1. CsKCaF4 (space group I4mm): DFT-r2SCAN ab-plane effective electron mass 0.52 m_e, me* along c 0.60 m_e
2. cubic potassium cadmium fluoride, p-type conduction: HSE06+SOC Seebeck coefficient S at T = 900 K and doping concentration 1e+18 cm⁻³ 782 μV/K, Seebeck coefficient S at T = 900 K and doping concentration 1e+19 cm⁻³ 584 μV/K, Seebeck coefficient S at T = 900 K and doping concentration 1e+20 cm⁻³ 385 μV/K, Seebeck coefficient S at T = 900 K and doping concentration 1e+21 cm⁻³ 187 μV/K
3. Rb2MnSnSe4 (space group Fddd): r2SCAN+rVV10 net magnetization 0.00 μB per atom
4. KOsH2Br8 (space group P-1): r2SCAN+rVV10 mean net atomic charge of K from Bader analysis 0.87 e, mean net atomic charge of Os from Bader analysis 1.28 e, mean net atomic charge of H from Bader analysis 0.21 e, mean net atomic charge of Br from Bader analysis -0.32 e
5. Bi12SnO20 (space group I23): DFT-r2SCAN (remark: signs depend on the cell's orientation) d14 37.0 pC/N
6. RbGaGeSe3 (space group Cmcm): r2SCAN+rVV10 ΔE_hull 94 meV atom⁻¹, atomization energy per atom 3.44 eV/atom, crystal density 4.71 g/cm^3
7. chromite (FeCr2O4): PBE+D3 (remark: D3 may have made this false) single-crystal elastic constant C33 244 GPa, single-crystal elastic constant C44 71.5 GPa, single-crystal elastic constant C66 71.5 GPa; vs observed: C44 = 116.7 GPa (chromite, single crystal, 298 K)
8. Tl4Y3UTe8 (space group R-3m): r2SCAN+rVV10 number of 6s electrons per thallium atom in filled states 1.9, centre of gravity of the occupied Tl 6s states with respect to the top of the valence band -5.55 eV, number of 6p electrons per thallium atom in filled states 1.0, number of 4d electrons per yttrium atom in filled states 1.8, number of 6d electrons per uranium atom in filled states 2.1, number of 5f electrons per uranium atom in filled states 3.2
9. Er3Pd20P6 (space group Fm-3m): DFT-r2SCAN N_5d(EF) of Er in states/(eV·Er atom) 0.46, N_4d(EF) of Pd in states/(eV·Pd atom) 0.27, N_3p(EF) of P in states/(eV·P atom) 0.40
10. Li2Nb5Pd (space group P4/nmm): PBEsol with the coupling to phonons Sommerfeld coefficient 31.65 mJ/(mol K²)
11. V4FeNi5 (space group P4/mmm): DFT-r2SCAN N_3d(EF) of V in states/(eV·V atom) 0.98, N_3d(EF) of Fe in states/(eV·Fe atom) 0.53, N_3d(EF) of Ni in states/(eV·Ni atom) 0.47
12. ZrSnS2Te2 (space group P3m1): HSE12s calculated band gap Eg 0.00 eV
13. ZrPd3 (space group P6_3/mmc): DFT-r2SCAN interband part of Im ε(ω) at a photon energy of 3 eV 23, interband part of Im ε(ω) at a photon energy of 5 eV 10
14. 1T-TiS2 (space group P-3m1), sheet, 1 layer: rev-vdW-DF2 cleaving energy 0.39 J/m^2
15. AgPuF6 (space group P-31c): r2SCAN+U spontaneous magnetization 0.24 T
16. TiNb2WC4 (space group R3m): HSE12s calculated band gap Eg 0.00 eV
17. La7AsCl12 (space group R-3): r2SCAN+rVV10 NN La–As separation 2.84 Å, NN La–Cl separation 2.87 Å
18. Zr6AuBi2 (space group P-62m): SevenNet-0 (machine-learned potential) cell volume per atom 23.4 Å³ per atom
19. CrPd14Ga (space group P4/mmm): DFT-r2SCAN density of states at the Fermi energy 1.27 per eV per atom
20. CaGa2Al2 (space group I4/mmm): DFT-r2SCAN magnitude of CQ(Ga) 0.903 MHz, highest NQR transition frequency for Ga 0.452 MHz, electric field gradient Vzz at Al -1.21 ×10²¹ V/m², η of the EFG at Al 0.00, magnitude of CQ(Al) 4.30 MHz, highest NQR transition frequency for Al 1.29 MHz
21. SZO (SrZrO3) (space group Cmcm), pressure: 7.5 GPa: DFT-PBEsol (remark: doubtful) mh* (harmonic average over directions) 1.794 m_e
22. VNiRuIr (space group Pmmm): DFT-r2SCAN plasma frequency ωp 5.37 eV, root-mean-square Fermi velocity 5.21 ×10⁵ m/s, ρ0 × λ 9.65 ×10⁻¹⁶ Ω m², ħω_p,min 4.72 eV, max. plasma freq. 5.94 eV, ρ × λ (best axis) 7.93 ×10⁻¹⁶ Ω m²
23. BaEuMgAs2 (space group Cmc2_1): r2SCAN+rVV10 spontaneous magnetization 0.56 T, spin polarization ratio at the Fermi level 88 %
24. HfRh3Ge2 (space group P6_3/mmc), point defect Rh_i^0, supercell size: 36 atoms, reference: pure elements: DFT-HSE06 (remark: doubtful: it includes the strain energy of another functional's geometry) formation energy 1.49 eV
25. Pt4CoAl5 (space group P4/mmm): v2-sregTM net magnetization 0.08 μB per atom
26. Cr2TaMoC4 (space group Pmm2), +0.75% uniaxial strain along [010]: DFT-r2SCAN a-axis lattice constant 2.856 Å, cell parameter along the b axis 5.488 Å, c-axis lattice parameter 4.953 Å, crystal density 9.175 g/cm^3, average nearest-neighbour interatomic distance 2.095 Å, shortest Ta–X distance (X in the first shell) 2.221 Å
27. LiGaC4N4 (space group P-43m): DFT-HSE06 single-crystal elastic constant C44 5.84 GPa, Hill-averaged Poisson ratio 0.428, longitudinal sound velocity vl (polycrystalline) 4.651 km s⁻¹, speed of sound (shear waves, polycrystal) 1.650 km s⁻¹, ΘD (elastic) 202.6 K
28. Ba3AsP2 (space group P-62m): r2SCAN+rVV10 mean net atomic charge of Ba from Bader analysis 1.30 e, mean net atomic charge of As from Bader analysis -1.28 e, mean net atomic charge of P from Bader analysis -1.31 e
29. BaLaSn3 (space group Cmcm): DFT-r2SCAN unscreened plasma energy of the conduction electrons 2.30 eV, minimum unscreened plasma energy over polarizations 1.52 eV, lowest plasmon frequency 11.44 eV, αs (opaque sample) 52 %, fraction of daylight transmitted by a 10-nm-thick film 30 %, spectral width of the indefinite-permittivity range 0.00 eV
30. C7H5ClO2Ru (space group P2_1/c): r2SCAN+rVV10 ΔE_hull 228 meV atom⁻¹, atomization energy per atom 5.24 eV/atom, crystal density 2.18 g/cm^3
31. HfNb3C2N2 (space group Cm): WC density of electronic states g(E) within roughly 0.4 eV on either side of the Fermi level 0.373 states/eV per atom
32. SrPd3P2 (space group C2/m): DFT-r2SCAN volume-specific absorption cross-section σ_abs/V of a small sphere in H₂O (400–700 nm) 26 μm²/μm³, volume-specific absorption cross-section σ_abs/V of a small sphere in H₂O (700–1350 nm) 6.5 μm²/μm³